First-principles data

Crystal, Space group, Case, Method, Remark, Result
TlAlO2, "Fd-3m, cubic", CB electrons, HSE06 with spin–orbit coupling, -, peak τ-scaled power factor σS²/τ at 300 K under the constraint abs(S) ≥ 100 μV K⁻¹ 2.6 ×10¹⁰ W/(m K² s)
RbO(001) deposited on copper indium diselenide (110), -, -, r2SCAN+rVV10, -, work of separation (WoS) 0.489 J/m2; minimum interfacial distance 3.43 angstrom; dipole potential step across the interface -3.07 eV
CrRhAs, "P-62m, hexagonal", -, r2SCAN meta-GGA, -, interband ε_2 at 3 eV 14; interband ε_2 at 5 eV 7.6
Cu3TeS, P21/m, -, r2SCAN+rVV10, -, reflectance at 450 nm 29 %; reflectance at 550 nm 20 %; reflectance at 633 nm 17 %; reflectance at 650 nm 21 %
Pr2CoCu3B4, C222, -, PBEsol+SOC, -, DOS near E_F (about ±0.4 eV) 1.592 states/eV per atom; maximum spin magnetic moment on a single atom 1.734 μB; maximum absolute local orbital moment 1.423 μB
La2Mg2Al15, R-3m, -, r2SCAN meta-GGA, -, 5d-projected local density of states at the Fermi level per eV per lanthanum atom 0.77; 4f-projected local density of states at the Fermi level per eV per lanthanum atom 0.16; 3p-projected local density of states at the Fermi level per eV per aluminum atom 0.31
trigonal silicon nitride (10-10) deposited on magnesium aluminate (110), -, -, r2SCAN+rVV10, -, work of separation (WoS) 3.03 J/m2; minimum interfacial distance 1.64 angstrom; dipole potential step across the interface 2.46 eV
Ca2Au3Al4Si, "P-4m2, tetragonal", -, r2SCAN meta-GGA, -, average volume of calcium atoms by Bader partitioning 14.2 Å3; average volume of gold atoms by Bader partitioning 35.2 Å3; average volume of aluminum atoms by Bader partitioning 9.3 Å3; average volume of silicon atoms by Bader partitioning 26.3 Å3
LiGeTaO5, "C2/c, monoclinic", -, r2SCAN meta-GGA, has imaginary modes; without LO-TO splitting, highest phonon wavenumber at q = 0 (without LO–TO splitting) 966 1/cm
zircon-type YPO4, -, O vacancy defect, r2SCAN with HSE06 band edges, further charges may be stable, 300 K emission peak width (FWHM) for capture of a CBM electron by the +2 charge state 0.97 eV
Pb5STe4, Imm2, -, HSE06 hybrid DFT, -, calculated band-gap energy 1.10 eV
CaBi3O6, "R-3, rhombohedral", holes, r2SCAN with spin–orbit coupling, "The undoped crystal's own electrons and holes change the coefficient by 10 μV/K or more up to 10²¹ per cm³ at 300 K, up to 10²¹ at 600 K and up to 10²¹ at 900 K, and the second set's often at heavier doping and lower temperature too. Those values hang on the overlap, and on giving electrons and holes the same relaxation time. r2SCAN can close a real gap. HSE06 gives these bands no gap", absolute Seebeck coefficient S(T = 300 K) at doping level N = 1e+18 cm⁻³ 10 μV/K; absolute Seebeck coefficient S(T = 300 K) at doping level N = 1e+19 cm⁻³ 10 μV/K; absolute Seebeck coefficient S(T = 300 K) at doping level N = 1e+20 cm⁻³ 9 μV/K; absolute Seebeck coefficient S(T = 300 K) at doping level N = 1e+21 cm⁻³ 4 μV/K
Ag3AsS4, Pmn21, holes, r2SCAN with spin–orbit coupling, "The undoped crystal's own electrons and holes change the coefficient by 10 μV/K or more up to 10¹⁹ per cm³ at 900 K, and the second set's often at heavier doping and lower temperature too. Those values hang on the gap, and on giving electrons and holes the same relaxation time. r2SCAN usually makes a gap too narrow. HSE06 gives these bands a gap of 1.56 eV", absolute Seebeck coefficient S(T = 600 K) at doping level N = 1e+18 cm⁻³ 689 μV/K; absolute Seebeck coefficient S(T = 600 K) at doping level N = 1e+19 cm⁻³ 493 μV/K; absolute Seebeck coefficient S(T = 600 K) at doping level N = 1e+20 cm⁻³ 299 μV/K; absolute Seebeck coefficient S(T = 600 K) at doping level N = 1e+21 cm⁻³ 129 μV/K
VPdGa2, P4/mmm, -, r2SCAN meta-GGA, -, number of 3d electrons per vanadium atom in filled states 3.9; mean energy of the filled vanadium 3d states measured from the Fermi level -1.77 eV; number of 4d electrons per palladium atom in filled states 9.3; mean energy of the filled palladium 4d states measured from the Fermi level -3.54 eV; number of 4s electrons per gallium atom in filled states 1.0; mean energy of the filled gallium 4s states measured from the Fermi level -7.44 eV
Mg2MnF6, P-31m, at 600 K, r2SCAN+U, -, median mean free path of heat-carrying phonons 8.7 nm; median group velocity of heat-carrying phonons 3.0 km s⁻¹; median relaxation time of heat-carrying phonons 2.5 ps
Sn3Ge3Se5Te, "P4mm, tetragonal", (001)-plane biaxial strain: -1.6%, DFT (PBEsol), -, strain-induced change in total energy 7.072 meV per atom; direction-averaged in-plane stress σ_ip (positive for tension) -2.834 GPa